Computed values

crystal  symmetry  functional  remark  result
Nb3Hf5Sc2C10  R-3m, No. 166  r²SCAN  -  volume of the unit cell (hexagonal axes) 724.2 Å³; number of atoms in the cell 60; volume per atom 12.07 Å³
dicesium trisulfide  Cmc21, No. 36  PET-MAD-S 1.6 (machine-learned potential)  -  unit cell volume 696.0 Å³; number of formula units Z 4
ScTaO4  Cmmm  GGA-PBEsol  -  volume of the unit cell (Z = 2) 141.4 Å³; volume per atom 11.78 Å³
InGd3Si  Cmmm, No. 65  r²SCAN  -  unit cell volume (20 atoms) 540.2 Å³; volume per atom 27.01 Å³
Mg2TeSe  P4/mmm, No. 123  GGA-PBEsol  -  unit-cell volume 92.47 Å³; number of formula units Z 1
Ru12AlGa2  I4/m  r²SCAN  -  conventional cell volume (30 atoms) 411.1 Å³
AlCuIr  P3m1, No. 156  PET-OMat-S (machine-learned potential)  -  unit-cell volume 41.59 Å³; number of formula units Z 1; volume per atom 13.86 Å³
MgBaO2  P4/nmm, No. 129  SevenNet-l3i5 (machine-learned potential)  -  cell volume V 125.9 Å³; number of atoms in the cell 8; volume per atom 15.73 Å³
GdKTe2  R-3m, No. 166  r²SCAN+rVV10  -  unit cell volume (hexagonal axes) 426.1 Å³; number of atoms in the cell 12
La4Ge2Te  I-42d, No. 122  r²SCAN  -  volume of the conventional unit cell (28 atoms) 854.8 Å³
UCu3O4  I4/mmm, No. 139  MACE-MPA-0 (machine-learned potential)  doubtful: it relaxed to a cell whose proportions differ from the given one's by over 8%  unit-cell volume (16 atoms) 191.0 Å³
Zn5CdS4Se2  P3m1, No. 156  MACE-MPA-0+D3(BJ) (machine-learned potential)  -  cell volume V (12 atoms) 256.4 Å³
diamond-cubic Ge  Fd-3m  GGA-PBE  -  conventional cell volume 192.1 Å³; number of atoms in the cell 8
Ta8GaP3  P422  SevenNet-l3i5 (machine-learned potential)  -  unit cell volume 192.5 Å³; number of formula units Z 1; volume per atom 16.04 Å³
Ti6NO  R-3, No. 148  HSE  -  volume of the unit cell (hexagonal axes, 24 atoms) 323.5 Å³
Hg3MgO4  I4/mmm, No. 139  MACE-MPA-0 (machine-learned potential)  -  volume of the unit cell 228.0 Å³; number of atoms in the cell 16